Simulation summary

r2SCANh predicts that monoclinic Rb₄BiAsI₁₀O₃₀ in No. 5 has a computed band-gap energy of 4.19 eV. HSE06 predicts that orthorhombic Na₂Pd(NO₂)₄ in No. 33 has a computed band-gap energy of 3.69 eV.